crystal	symmetry	case	theory	Seebeck coefficient (1e+18 cm⁻³ doping, 900 K) [μV/K]	Seebeck coefficient (1e+19 cm⁻³ doping, 900 K) [μV/K]	Seebeck coefficient (1e+20 cm⁻³ doping, 900 K) [μV/K]	Seebeck coefficient (1e+21 cm⁻³ doping, 900 K) [μV/K]
Ca5Mo2N7	P-1, #2	hole transport	HSE06+SOC	714	516	316	100